{"compound": "Mn3Pd5", "space_group": "P4/mmm", "method": "r²SCAN", "energy above hull (E_hull) [meV atom⁻¹]": 20, "cohesive energy [eV/atom]": 4.23, "DOS at the Fermi level [per eV per atom]": 0.25, "Sommerfeld constant without mass enhancement [mJ/(mol K²)]": 4.80, "crystal density [g/cc]": 9.80}
{"compound": "MnFe2Ge3", "space_group": "Cmmm", "method": "r²SCAN", "energy above hull (E_hull) [meV atom⁻¹]": 54, "cohesive energy [eV/atom]": 4.07, "DOS at the Fermi level [per eV per atom]": 0.43, "Sommerfeld constant without mass enhancement [mJ/(mol K²)]": 6.00, "crystal density [g/cc]": 7.23}
{"compound": "Er5Ni2Te2", "space_group": "Cmcm", "method": "r²SCAN", "remark": "4f levels left out", "energy above hull (E_hull) [meV atom⁻¹]": 7, "DOS at the Fermi level [per eV per atom]": 0.78, "Sommerfeld constant without mass enhancement [mJ/(mol K²)]": 16.56, "crystal density [g/cc]": 9.27, "E_form (SOC) [eV/atom]": -0.903}
{"compound": "TlBa7(BO3)6", "space_group": "R-3", "method": "r²SCAN", "energy above hull (E_hull) [meV atom⁻¹]": 7, "cohesive energy [eV/atom]": 6.05, "DOS at the Fermi level [per eV per atom]": 0.37, "Sommerfeld constant without mass enhancement [mJ/(mol K²)]": 27.8, "crystal density [g/cc]": 5.19, "E_form (SOC) [eV/atom]": -2.778}
{"compound": "Sr5Fe5O14", "space_group": "Pmmm", "method": "r²SCAN+U", "energy above hull (E_hull) [meV atom⁻¹]": 20, "DOS at the Fermi level [per eV per atom]": 0.07, "Sommerfeld constant without mass enhancement [mJ/(mol K²)]": 4.1, "crystal density [g/cc]": 5.43}
{"compound": "NiCu2Au4", "space_group": "I4/mmm", "method": "r²SCAN", "energy above hull (E_hull) [meV atom⁻¹]": 66, "cohesive energy [eV/atom]": 3.71, "DOS at the Fermi level [per eV per atom]": 0.39, "Sommerfeld constant without mass enhancement [mJ/(mol K²)]": 6.37, "crystal density [g/cc]": 14.64, "E_form (SOC) [eV/atom]": 0.014}
{"compound": "IrCu3", "space_group": "R-3m", "method": "r²SCAN", "energy above hull (E_hull) [meV atom⁻¹]": 53, "cohesive energy [eV/atom]": 4.65, "DOS at the Fermi level [per eV per atom]": 0.51, "Sommerfeld constant without mass enhancement [mJ/(mol K²)]": 4.76, "crystal density [g/cc]": 12.8, "E_form (SOC) [eV/atom]": 0.043}
{"compound": "LaFe2Si", "space_group": "R-3m", "method": "r²SCAN", "energy above hull (E_hull) [meV atom⁻¹]": 155, "cohesive energy [eV/atom]": 4.73, "DOS at the Fermi level [per eV per atom]": 0.45, "Sommerfeld constant without mass enhancement [mJ/(mol K²)]": 4.24, "crystal density [g/cc]": 6.13}
{"compound": "K2ZrSnTe4", "space_group": "P2/m", "method": "r²SCAN+rVV10", "energy above hull (E_hull) [meV atom⁻¹]": 0.0, "cohesive energy [eV/atom]": 3.66, "DOS at the Fermi level [per eV per atom]": 0.05, "Sommerfeld constant without mass enhancement [mJ/(mol K²)]": 0.88, "crystal density [g/cc]": 4.89, "E_form (SOC) [eV/atom]": -0.985}
{"compound": "La4Ag3Au", "space_group": "P4/mmm", "method": "r²SCAN", "energy above hull (E_hull) [meV atom⁻¹]": 21, "cohesive energy [eV/atom]": 3.88, "DOS at the Fermi level [per eV per atom]": 0.77, "Sommerfeld constant without mass enhancement [mJ/(mol K²)]": 14.48, "crystal density [g/cc]": 8.10, "E_form (SOC) [eV/atom]": -0.414}
{"compound": "ZrNiIn", "space_group": "P-62m", "method": "r²SCAN", "energy above hull (E_hull) [meV atom⁻¹]": 12, "cohesive energy [eV/atom]": 4.73, "DOS at the Fermi level [per eV per atom]": 0.32, "Sommerfeld constant without mass enhancement [mJ/(mol K²)]": 2.28, "crystal density [g/cc]": 8.30}
{"compound": "HfZr", "space_group": "C2/m", "method": "r²SCAN", "energy above hull (E_hull) [meV atom⁻¹]": 35, "cohesive energy [eV/atom]": 6.01, "DOS at the Fermi level [per eV per atom]": 0.70, "Sommerfeld constant without mass enhancement [mJ/(mol K²)]": 3.30, "crystal density [g/cc]": 9.77, "E_form (SOC) [eV/atom]": 0.011}
{"compound": "TmCo4B4", "space_group": "P4_2/nmc", "method": "r²SCAN", "energy above hull (E_hull) [meV atom⁻¹]": 0.0, "DOS at the Fermi level [per eV per atom]": 0.34, "Sommerfeld constant without mass enhancement [mJ/(mol K²)]": 7.20, "crystal density [g/cc]": 8.76, "net magnetic moment excluding 4f moments [μB per formula unit]": 0.00}
{"compound": "Y3Pt4Sn4", "space_group": "Immm", "method": "r²SCAN", "energy above hull (E_hull) [meV atom⁻¹]": 175, "cohesive energy [eV/atom]": 5.28, "DOS at the Fermi level [per eV per atom]": 0.40, "Sommerfeld constant without mass enhancement [mJ/(mol K²)]": 10.3, "crystal density [g/cc]": 10.45, "E_form (SOC) [eV/atom]": -0.879}
{"compound": "La3YAl4", "space_group": "P4/mmm", "method": "r²SCAN", "energy above hull (E_hull) [meV atom⁻¹]": 72, "cohesive energy [eV/atom]": 4.18, "DOS at the Fermi level [per eV per atom]": 0.29, "Sommerfeld constant without mass enhancement [mJ/(mol K²)]": 5.52, "crystal density [g/cc]": 4.79}
{"compound": "KPtTeO6", "space_group": "P312", "method": "r²SCAN", "energy above hull (E_hull) [meV atom⁻¹]": 34, "cohesive energy [eV/atom]": 3.91, "DOS at the Fermi level [per eV per atom]": 0.12, "Sommerfeld constant without mass enhancement [mJ/(mol K²)]": 2.61, "crystal density [g/cc]": 5.38, "E_form (SOC) [eV/atom]": -1.044}